CuTiB (space group #160) by GGA-PBEsol → volume of the conventional unit cell (hexagonal axes, 18 atoms) 204.8 Å³
Pd3Cu2In2 (space group R-3m) by r²SCAN → cell volume (hexagonal axes, Z = 3) 331.7 Å³
CsTaOI3Br (space group P1) by rVV10 → unit cell volume 234.0 Å³, number of formula units Z 1
GaSc4Te2 (space group #140) by GGA-PBE → cell volume V (Z = 4) 664.4 Å³
CdTe (space group P6422) by HSE → unit-cell volume 188.2 Å³, number of atoms in the cell 6
ZnCdMg2Te4 (space group #25) by r²SCAN → cell volume V (8 atoms) 261.9 Å³, volume per atom 32.74 Å³
HfCa6O8 (space group #225) by r2SCAN0 → unit cell volume 857.4 Å³, number of atoms in the cell 60
BiAgS2 (space group #166) by r2SCAN+rVV10 → cell volume V (hexagonal axes, Z = 3) 262.3 Å³, volume per atom 21.86 Å³
KPb2Cl5 (space group P21/c) by r2SCAN+rVV10 → cell volume V (Z = 4) 860.5 Å³
NbSnO4 (space group #8) by r²SCAN → volume of the unit cell (24 atoms) 317.5 Å³
Ni3Na2O6 (space group #12) by HSE → unit cell volume (Z = 2) 227.7 Å³
Ga2InAl2As5 (space group #8) by r²SCAN → cell volume V 477.0 Å³, number of formula units Z 2
CsSbO3 (space group #148) by r²SCAN → cell volume (hexagonal axes) 597.9 Å³, number of atoms in the cell 30
AgLi5H4At2 (space group #21) by GGA-PBEsol → cell volume 364.4 Å³, number of formula units Z 2
AgZr4 (space group #139) by BLYP → cell volume V 229.1 Å³, number of formula units Z 2, volume per atom 22.91 Å³
SrGeN (space group #166) by r2SCAN+rVV10 → volume of the conventional unit cell (hexagonal axes, 18 atoms) 371.5 Å³
C3H5ClN2S (space group #14) by r2SCAN+rVV10 → unit cell volume 574.5 Å³, number of atoms in the cell 48
Zn7CaGe8Te8O48 (space group #149) by r2SCANh → conventional cell volume 783.4 Å³, number of formula units Z 1
AlFe2Ge (space group #225) by r²SCAN → unit cell volume 187.4 Å³, number of formula units Z 4
face-centered cubic Al by optB88-vdW → conventional cell volume 66.56 Å³, number of atoms in the cell 4
Ta5Nb3Pt4 (space group I4mm) by GGA-PBEsol → cell volume (24 atoms) 403.5 Å³
Lu4K2RbCsP4O2 (space group #38) by MACE-MPA-0 (machine-learned potential) → unit cell volume 725.1 Å³, number of atoms in the cell 28
GaAu5CaGe (space group #44) by r²SCAN → cell volume (16 atoms) 315.7 Å³, volume per atom 19.73 Å³
Sn2MoSe3Te3 (space group #156) by rev-vdW-DF2 → volume of the unit cell (9 atoms) 240.3 Å³, volume per atom 26.70 Å³